Within r²SCAN, Sc2HfGa2 [#127] (remark: metallic, and in good metals electrons carry most of the heat) is found to have a bulk modulus divided by modulus of rigidity of 1.69, a longitudinal speed of sound of 4.98 km s⁻¹, a shear wave velocity of 2.87 km s⁻¹, an average elastic wave velocity vm of 3.18 km s⁻¹, a Debye temperature (ΘD) of 350 K and an amorphous limit of the lattice thermal conductivity of 0.81 W m⁻¹ K⁻¹.

Within PBEsol+DMFT, the Sn_Fe defect in L12 Fe3Ge (dopant: Sn, 8.33%) is found to have a largest long-lived d-shell local moment in the paramagnetic state of 2.298 Bohr magnetons and a largest instantaneous d-shell moment m_inst of 2.583 Bohr magnetons.

Within r²SCAN, BaNi3P3 [#223] is found to have an average interband ε₂ between 800 and 2500 nm of 41.

Within r2SCAN+U, Li6Mn2O7 [#2] is found to have a magnetic moment per atom of 0.00 μ_B/atom.

Within r²SCAN, NASICON-type AgZr2(PO4)3 is found to have an E_hull of 0.0 meV/atom, a cohesive energy (E_coh) of 6.00 eV atom⁻¹ and a crystal density of 3.68 g/cc.

FrHgF5 [#74] was studied in r²SCAN, where its magnetic moment per atom equals 0.01 μ_B/atom.

Within GGA-PBEsol, Rh3Pt6Zn2Cd [#12] is found to have a bulk modulus of 242 GPa.

Within GGA-PBEsol, MoRu3 [#25] is found to have an electron-phonon interaction constant lambda of 0.667 and a conduction-electron mean free path at 300 K of 4.851 nm.

Rb2CuBrCl3 [#41] was studied in r2SCAN+rVV10, where its E_hull equals 2 meV/atom, its cohesive energy (E_coh) equals 3.21 eV atom⁻¹ and its crystal density equals 3.50 g/cc.

BaIr2GaSn [P4/nmm] was studied in r²SCAN, where its electronic density of states N(EF) with SO coupling equals 0.41 per eV per atom.

Within HSE, NiAs-type MgS [P63/mmc] is found to have a calculated min. direct gap of 4.713 eV and an E − E(P63mc) of 6.59 meV/atom.

NaGdSe2 [#166] (300 K) was studied in r2SCAN+rVV10, where its κ-weighted median phonon group velocity for transport along the most conductive direction equals 1.4 km s⁻¹ and its median phonon scattering time for heat-carrying modes in the direction of best heat conduction equals 12 ps.

hcp Hf [P63/mmc] (at 300 K) was studied in r²SCAN, where its heat-carrier mean free path (median) equals 34 nm, its median phonon group velocity (heat-carrying modes) equals 1.7 km s⁻¹ and its κ-weighted median phonon relaxation time equals 17 ps.

Conduction-band electrons in swedenborgite NaBe4SbO7 was studied in HSE06 + SOC, where its (S²σ/τ)_max at T = 300 K subject to abs(S) ≥ 100 μV/K equals 6.7 ×10¹⁰ W/(m K² s).

TaSbN2 [R-3m] was studied in r2SCAN+rVV10, where its modulus of elasticity in shear equals 69 GPa and its modulus of elasticity in tension equals 181 GPa.

CdZnGe2As4 [I-4] was studied in HSE, where its calculated minimum direct band gap equals 0.71 eV.